{"compound": "beta-InSe", "space_group": "P63/mmc", "system": "C substituting for In, 1 in 16", "method": "r2SCAN+rVV10", "remark": "doubtful: the moment doesn't fit the electron count, so bands are partly filled on this k-mesh", "net spin moment of the cell [μB]": 0.556, "largest spin moment on one atom [μB]": 0.103}
{"compound": "SrP", "space_group": "P-62m", "system": "silicon dopant on a phosphorus site (site 1 of 2), substituted fraction x = 1/18", "method": "CAM-B3LYP", "net spin moment of the cell [μB]": 1, "largest spin moment on one atom [μB]": 0.165}
{"compound": "Al2B5N7", "space_group": "Cm", "system": "neutral B vacancy (site 1 of 3), 42-atom cell", "method": "rVV10", "net spin moment of the cell [μB]": 1, "largest spin moment on one atom [μB]": 0.417}
{"compound": "monoclinic indium tantalate", "system": "rhenium dopant on a tantalum site, substituted fraction x = 1/4", "method": "DFT (r2SCAN)", "net spin moment of the cell [μB]": 2}
{"compound": "Ga2AlN3", "space_group": "Cc", "system": "cadmium dopant on an aluminum site, substituted fraction x = 1/6", "method": "DFT (r2SCAN)", "net spin moment of the cell [μB]": 1, "largest spin moment on one atom [μB]": 0.190}
{"compound": "Al2TaNbO8", "space_group": "Cm", "system": "neutral aluminum vacancy (site 1 of 2), 36-atom supercell", "method": "r2SCAN+rVV10", "net spin moment of the cell [μB]": 3, "largest spin moment on one atom [μB]": 0.717}
{"compound": "MnO", "space_group": "R-3m", "system": "Fe substituting for Mn, under -3.6% of biaxial strain in the (0001) plane, 1 in 14", "method": "DFT-LDA", "net spin moment of the cell [μB]": 1, "largest spin moment on one atom [μB]": 4.530}
{"compound": "H2FePO5", "space_group": "C2/c", "system": "nitrogen dopant on an oxygen site (next to 2 H), 3.33% N substitution", "method": "PBEsol+U", "remark": "not the ground state", "net spin moment of the cell [μB]": 29, "largest spin moment on one atom [μB]": 4.347}
{"compound": "CsHgFCl2", "space_group": "P21/m", "system": "O substituting for F, 1 in 6", "method": "r2SCAN-L", "net spin moment of the cell [μB]": 1.001, "largest spin moment on one atom [μB]": 0.720}
{"compound": "orthorhombic silicon disulfide", "space_group": "Ibam", "system": "rhodium dopant on a silicon site, 25% Rh substitution", "method": "r2SCAN+rVV10", "net spin moment of the cell [μB]": 1, "largest spin moment on one atom [μB]": 0.478}
{"compound": "Ca3InN3", "space_group": "Cmcm", "system": "neutral calcium vacancy (site 2 of 2), 28-atom supercell", "method": "DFT (r2SCAN)", "net spin moment of the cell [μB]": 2, "largest spin moment on one atom [μB]": 0.357}
{"compound": "Ag3PSe4", "space_group": "P-43n", "system": "neutral phosphorus vacancy, 32-atom supercell", "method": "vdW-DF2", "remark": "doubtful: the cell's symmetry or starting geometry may have kept it from a lower structure", "net spin moment of the cell [μB]": 0.992, "largest spin moment on one atom [μB]": 0.163}
{"compound": "CeIrIn5", "space_group": "P4/mmm", "system": "gallium dopant on an indium site (12-fold site), substituted fraction x = 1/20", "method": "hybrid DFT (HSE06)", "remark": "doubtful", "net spin moment of the cell [μB]": 3.808}
{"compound": "LiZrPdIn", "space_group": "F-43m", "system": "neutral zirconium antisite on the palladium site, 32-atom supercell", "method": "DFT (r2SCAN)", "remark": "doubtful: the moment doesn't fit the electron count, so bands are partly filled on this k-mesh", "net spin moment of the cell [μB]": 3.486, "largest spin moment on one atom [μB]": 0.927}
{"compound": "AgSeF5", "space_group": "Cc", "system": "oxygen dopant on a fluorine site (site 5 of 5), substituted fraction x = 1/20", "method": "hybrid DFT (HSE06)", "remark": "doubtful", "net spin moment of the cell [μB]": 0.000, "largest spin moment on one atom [μB]": 0.001}
{"compound": "gadolinium vanadate (GdVO4)", "space_group": "I41/amd", "system": "cadmium dopant on a gadolinium site, substituted fraction x = 1/6", "method": "DFT (r2SCAN)", "net spin moment of the cell [μB]": 34, "largest spin moment on one atom [μB]": 6.876}